Simulation summary

1. orthorhombic MnNi<sub>2</sub> [No. 62]: r2SCAN meta-GGA magnetisation 1.70 T, spin polarisation at Fermi level -54 %
2. CuZrVS₄ [#74]: r2SCAN meta-GGA magnetisation 0.18 T, spin polarisation at Fermi level 100 %
3. tetragonal Cu<sub>15</sub>Ti<sub>2</sub>V<sub>3</sub>S<sub>20</sub> [No. 111]: r2SCAN meta-GGA magnetisation 0.017 T, spin polarisation at Fermi level -40 %
4. monoclinic Li<sub>2</sub>CeAcSe<sub>4</sub> [No. 10]: r2SCAN+rVV10 magnetisation 0.055 T
5. In2GaNpBr6 [R3]: r2SCAN+rVV10 magnetisation 0.13 T
6. LaSc2Au3 [P4/mmm]: r2SCAN meta-GGA magnetisation 0.012 T, spin polarisation at Fermi level 5 %
7. rhombohedral Co<sub>3</sub>NiSb<sub>12</sub> [No. 148]: r2SCAN meta-GGA magnetisation 0.023 T, spin polarisation at Fermi level 24 %
8. triclinic Na<sub>4</sub>ReO<sub>5</sub> [No. 2]: r2SCAN meta-GGA magnetisation 0.099 T
9. CaPtSbO6 [P-31c]: r2SCAN meta-GGA magnetisation 0.099 T, spin polarisation at Fermi level -99 %
10. orthorhombic Ni<sub>2</sub>Pd<sub>3</sub>Pt<sub>3</sub> [No. 71]: r2SCAN meta-GGA magnetisation 0.41 T, spin polarisation at Fermi level -45 %
11. cubic CuRh<sub>2</sub>O<sub>4</sub>: r2SCAN+U magnetisation 0.15 T, spin polarisation at Fermi level -97 %
12. Sc2Fe2Co15 [R-3m]: r2SCAN meta-GGA magnetisation 1.52 T, spin polarisation at Fermi level -54 %